- Zn3SbBr3 (Pm, #6): r2SCAN+rVV10 electron density-of-states effective mass 0.25 m_0, conduction-band effective DOS at 300 K 3.2e+18 cm^-3, energy separation between the two lowest conduction bands 0.44 eV, hole effective mass m_p* 0.31 m_0, density of states effective mass of holes 0.71 m_0, effective valence band density of states (300 K) 1.5e+19 cm^-3
- InSnCl3 (R-3): r2SCAN+rVV10 electron density-of-states effective mass 3.3 m_0, conduction-band effective DOS at 300 K 1.5e+20 cm^-3, energy separation between the two lowest conduction bands 0.13 eV, hole effective mass m_p* 8.4 m_0, density of states effective mass of holes 15 m_0, effective valence band density of states (300 K) 1.4e+21 cm^-3
- PbHgI2 (R3m): r2SCAN+rVV10 electron density-of-states effective mass 0.33 m_0, conduction-band effective DOS at 300 K 4.8e+18 cm^-3, energy separation between the two lowest conduction bands 0.87 eV, hole effective mass m_p* 0.53 m_0, density of states effective mass of holes 0.51 m_0, effective valence band density of states (300 K) 9.1e+18 cm^-3
- cadmium indium telluride (I-42m, #121): r2SCAN+rVV10 electron density-of-states effective mass 0.13 m_0, conduction-band effective DOS at 300 K 1.1e+18 cm^-3, energy separation between the two lowest conduction bands 1.24 eV, hole effective mass m_p* 0.48 m_0, density of states effective mass of holes 1.2 m_0, effective valence band density of states (300 K) 3.3e+19 cm^-3
- Tl3Sc2UTe6 (C2/m, #12): r2SCAN+rVV10 electron density-of-states effective mass 2.9 m_0, conduction-band effective DOS at 300 K 1.3e+20 cm^-3, energy difference from the first conduction band to the next with the same spin 0.02 eV, hole effective mass m_p* 6.9 m_0, density of states effective mass of holes 6.6 m_0, effective valence band density of states (300 K) 4.2e+20 cm^-3
- RbAuBr2 (R-3m, #166): r2SCAN+rVV10 electron density-of-states effective mass 0.63 m_0, conduction-band effective DOS at 300 K 1.3e+19 cm^-3, energy separation between the two lowest conduction bands 2.86 eV, hole effective mass m_p* 2.7 m_0, density of states effective mass of holes 5.6 m_0, effective valence band density of states (300 K) 3.3e+20 cm^-3
- Ba5As2O2 (Ima2, #46): r2SCAN+rVV10 electron density-of-states effective mass 0.34 m_0, conduction-band effective DOS at 300 K 5.1e+18 cm^-3, energy separation between the two lowest conduction bands 0.16 eV, hole effective mass m_p* 1.2 m_0, density of states effective mass of holes 3.5 m_0, effective valence band density of states (300 K) 1.7e+20 cm^-3
- C24H40N2O4 (P-1): r2SCAN+rVV10 electron density-of-states effective mass 13 m_0, conduction-band effective DOS at 300 K 1.2e+21 cm^-3, energy separation between the two lowest conduction bands 1.06 eV, hole effective mass m_p* 16 m_0, density of states effective mass of holes 9.0 m_0, effective valence band density of states (300 K) 6.8e+20 cm^-3
- Rb3BiNp2Se6 (C2/m, #12): r2SCAN+rVV10 electron density-of-states effective mass 4.4 m_0, conduction-band effective DOS at 300 K 2.3e+20 cm^-3, energy difference from the first conduction band to the next with the same spin 0.00 eV, energy of the opposite-spin conduction band minimum above the CBM 0.41 eV, hole effective mass m_p* 4.6 m_0, density of states effective mass of holes 3.1 m_0
- RbIO4 (I41/a): DFT (r2SCAN) electron density-of-states effective mass 0.77 m_0, conduction-band effective DOS at 300 K 1.7e+19 cm^-3, energy separation between the two lowest conduction bands 1.09 eV, hole effective mass m_p* 17 m_0, density of states effective mass of holes 26 m_0, effective valence band density of states (300 K) 3.2e+21 cm^-3
- KCaIrH6 (F-43m, #216): DFT (r2SCAN) electron density-of-states effective mass 1.3 m_0, conduction-band effective DOS at 300 K 3.5e+19 cm^-3, energy separation between the two lowest conduction bands 1.79 eV, energy spacing of the two uppermost valence bands 0.00 eV
- Si6O7Cl10 (P2_1/m, #11): r2SCAN+rVV10 electron density-of-states effective mass 0.53 m_0, conduction-band effective DOS at 300 K 9.8e+18 cm^-3, energy separation between the two lowest conduction bands 0.15 eV, hole effective mass m_p* 4.1 m_0, density of states effective mass of holes 4.1 m_0, effective valence band density of states (300 K) 2.1e+20 cm^-3